DFT results

compound	space group	functional	result
Ir₂AlB₂ (iridium aluminum boride)	I4/mmm	DFT-r2SCAN	iridium 5d density of states at the Fermi energy per eV per iridium atom 0.66; aluminum 3p density of states at the Fermi energy per eV per aluminum atom 0.24; boron 2p density of states at the Fermi energy per eV per boron atom 0.13
intermetallic VW₇	R-3m	DFT-r2SCAN	vanadium 3d density of states at the Fermi energy per eV per vanadium atom 0.54; tungsten 5d density of states at the Fermi energy per eV per tungsten atom 0.27
C₆H₈FeN₁₀O₂S₂	C2/c	r2SCAN+rVV10	iron 3d density of states at the Fermi energy per eV per iron atom 1.30; carbon 2p density of states at the Fermi energy per eV per carbon atom 0.067; oxygen 2p density of states at the Fermi energy per eV per oxygen atom 0.016; nitrogen 2p density of states at the Fermi energy per eV per nitrogen atom 0.11; hydrogen 1s density of states at the Fermi energy per eV per hydrogen atom 0.001; sulfur 3p density of states at the Fermi energy per eV per sulfur atom 0.038
Ti2Rh5Ir	Pbam	DFT-r2SCAN	titanium 3d density of states at the Fermi energy per eV per titanium atom 0.65; rhodium 4d density of states at the Fermi energy per eV per rhodium atom 0.60; iridium 5d density of states at the Fermi energy per eV per iridium atom 0.65
La6Cu2C	P21/c	DFT-r2SCAN	lanthanum 5d density of states at the Fermi energy per eV per lanthanum atom 0.93; lanthanum 4f density of states at the Fermi energy per eV per lanthanum atom 0.085; copper 3d density of states at the Fermi energy per eV per copper atom 0.076; carbon 2p density of states at the Fermi energy per eV per carbon atom 0.21
Pd6Au3Al	P21/m	DFT-r2SCAN	palladium 4d density of states at the Fermi energy per eV per palladium atom 0.52; gold 5d density of states at the Fermi energy per eV per gold atom 0.18; aluminum 3p density of states at the Fermi energy per eV per aluminum atom 0.21
Ni₂AlSi (nickel aluminum silicide)	P6₃/mmc	DFT-r2SCAN	nickel 3d density of states at the Fermi energy per eV per nickel atom 0.26; aluminum 3p density of states at the Fermi energy per eV per aluminum atom 0.14; silicon 3p density of states at the Fermi energy per eV per silicon atom 0.23
Sn₂BiTe (tin bismuth telluride)	I4₁/amd	r2SCAN+rVV10	tin 5s density of states at the Fermi energy per eV per tin atom 0.15; tin 5p density of states at the Fermi energy per eV per tin atom 0.26; bismuth 6s density of states at the Fermi energy per eV per bismuth atom 0.028; bismuth 6p density of states at the Fermi energy per eV per bismuth atom 0.59; tellurium 5s density of states at the Fermi energy per eV per tellurium atom 0.021; tellurium 5p density of states at the Fermi energy per eV per tellurium atom 0.34
intermetallic MoRu₃Ga₂	P4/mmm	DFT-r2SCAN	molybdenum 4d density of states at the Fermi energy per eV per molybdenum atom 1.36; ruthenium 4d density of states at the Fermi energy per eV per ruthenium atom 0.79; gallium 4s density of states at the Fermi energy per eV per gallium atom 0.011; gallium 4p density of states at the Fermi energy per eV per gallium atom 0.10
intermetallic BaAg₆Zn₆	Immm	DFT-r2SCAN	barium 5d density of states at the Fermi energy per eV per barium atom 1.01; silver 4d density of states at the Fermi energy per eV per silver atom 0.044; zinc 3d density of states at the Fermi energy per eV per zinc atom 0.007
intermetallic SrPtZn₆	P4/mmm	DFT-r2SCAN	strontium 4d density of states at the Fermi energy per eV per strontium atom 0.86; platinum 5d density of states at the Fermi energy per eV per platinum atom 0.22; zinc 3d density of states at the Fermi energy per eV per zinc atom 0.008
intermetallic MgIn₂Sn₃	Cmmm	DFT-r2SCAN	indium 5s density of states at the Fermi energy per eV per indium atom 0.098; indium 5p density of states at the Fermi energy per eV per indium atom 0.30; tin 5s density of states at the Fermi energy per eV per tin atom 0.066; tin 5p density of states at the Fermi energy per eV per tin atom 0.48